Calculations on AgC6F5 in Cmcm, no. 63 with r2SCAN+rVV10 yield a lattice vibrational entropy at 50 K of 34 J/(mol K), a lattice vibrational entropy at 100 K of 78 J/(mol K), a lattice vibrational entropy at 200 K of 156 J/(mol K), a lattice vibrational entropy at 298 K of 220 J/(mol K), a lattice vibrational entropy at 600 K of 365 J/(mol K) and a lattice vibrational entropy at 1000 K of 497 J/(mol K).

Calculations on Ca3Ge3Mo2O12 in Ia-3d, no. 230 with r2SCAN+U yield a lattice vibrational entropy at 50 K of 14 J/(mol K), a lattice vibrational entropy at 100 K of 74 J/(mol K), a lattice vibrational entropy at 200 K of 226 J/(mol K), a lattice vibrational entropy at 298 K of 360 J/(mol K), a lattice vibrational entropy at 600 K of 656 J/(mol K) and a lattice vibrational entropy at 1000 K of 898 J/(mol K).

Calculations on Ba7Fe(BO3)6 in R-3, no. 148 with r2SCAN+U yield a lattice vibrational entropy at 50 K of 83 J/(mol K), a lattice vibrational entropy at 100 K of 243 J/(mol K), a lattice vibrational entropy at 200 K of 515 J/(mol K), a lattice vibrational entropy at 298 K of 723 J/(mol K), a lattice vibrational entropy at 600 K of 1171 J/(mol K) and a lattice vibrational entropy at 1000 K of 1546 J/(mol K).

Calculations on Al4TiO8 in C2/m with r2SCAN meta-GGA yield a lattice vibrational entropy at 50 K of 3 J/(mol K), a lattice vibrational entropy at 100 K of 21 J/(mol K), a lattice vibrational entropy at 200 K of 88 J/(mol K), a lattice vibrational entropy at 298 K of 160 J/(mol K), a lattice vibrational entropy at 600 K of 338 J/(mol K) and a lattice vibrational entropy at 1000 K of 491 J/(mol K).

With r2SCAN meta-GGA, we obtain for Sr3Cu2Fe2O5Se2 in I4/mmm, no. 139 a lattice vibrational entropy at 50 K of 46 J/(mol K), a lattice vibrational entropy at 100 K of 140 J/(mol K), a lattice vibrational entropy at 200 K of 301 J/(mol K), a lattice vibrational entropy at 298 K of 417 J/(mol K), a lattice vibrational entropy at 600 K of 644 J/(mol K) and a lattice vibrational entropy at 1000 K of 819 J/(mol K).

With r2SCAN meta-GGA, we obtain for CoNiSi4 in R-3m, no. 166 a lattice vibrational entropy at 50 K of 3.6 J/(mol K), a lattice vibrational entropy at 100 K of 19.8 J/(mol K), a lattice vibrational entropy at 200 K of 70.8 J/(mol K), a lattice vibrational entropy at 298 K of 116.4 J/(mol K), a lattice vibrational entropy at 600 K of 211.2 J/(mol K) and a lattice vibrational entropy at 1000 K of 285.0 J/(mol K).

With r2SCAN meta-GGA, we obtain for RbKTl2O2 in Cm, no. 8 a lattice vibrational entropy at 50 K of 44.4 J/(mol K), a lattice vibrational entropy at 100 K of 102.6 J/(mol K), a lattice vibrational entropy at 200 K of 184.2 J/(mol K), a lattice vibrational entropy at 298 K of 238.8 J/(mol K), a lattice vibrational entropy at 600 K of 339.6 J/(mol K) and a lattice vibrational entropy at 1000 K of 415.2 J/(mol K).

With r2SCAN meta-GGA, we obtain for Li4Y3BiSe8 in R-3m, no. 166 a lattice vibrational entropy at 50 K of 70 J/(mol K), a lattice vibrational entropy at 100 K of 221 J/(mol K), a lattice vibrational entropy at 200 K of 451 J/(mol K), a lattice vibrational entropy at 298 K of 602 J/(mol K), a lattice vibrational entropy at 600 K of 874 J/(mol K) and a lattice vibrational entropy at 1000 K of 1077 J/(mol K).

With r2SCAN+rVV10, we obtain for Ba6TeS4 in Cmcm, no. 63 a lattice vibrational entropy at 50 K of 79 J/(mol K), a lattice vibrational entropy at 100 K of 199 J/(mol K), a lattice vibrational entropy at 200 K of 364 J/(mol K), a lattice vibrational entropy at 298 K of 468 J/(mol K), a lattice vibrational entropy at 600 K of 657 J/(mol K) and a lattice vibrational entropy at 1000 K of 795 J/(mol K).

With r2SCAN meta-GGA, we obtain for Zn2SiS4 in I-42m, no. 121 a lattice vibrational entropy at 50 K of 17.5 J/(mol K), a lattice vibrational entropy at 100 K of 56.7 J/(mol K), a lattice vibrational entropy at 200 K of 130.2 J/(mol K), a lattice vibrational entropy at 298 K of 186.2 J/(mol K), a lattice vibrational entropy at 600 K of 298.2 J/(mol K) and a lattice vibrational entropy at 1000 K of 385.7 J/(mol K).

Calculations on TiGe2 in P6_222, no. 180 with r2SCAN meta-GGA yield a lattice vibrational entropy at 50 K of 5.7 J/(mol K), a lattice vibrational entropy at 100 K of 26.4 J/(mol K), a lattice vibrational entropy at 200 K of 65.1 J/(mol K), a lattice vibrational entropy at 298 K of 92.1 J/(mol K), a lattice vibrational entropy at 600 K of 142.5 J/(mol K) and a lattice vibrational entropy at 1000 K of 180.3 J/(mol K).

Calculations on Bi2O2(SeO4) in Ccce, no. 68 with r2SCAN meta-GGA yield a lattice vibrational entropy at 50 K of 27.9 J/(mol K), a lattice vibrational entropy at 100 K of 75.6 J/(mol K), a lattice vibrational entropy at 200 K of 159.3 J/(mol K), a lattice vibrational entropy at 298 K of 225.0 J/(mol K), a lattice vibrational entropy at 600 K of 361.8 J/(mol K) and a lattice vibrational entropy at 1000 K of 470.7 J/(mol K).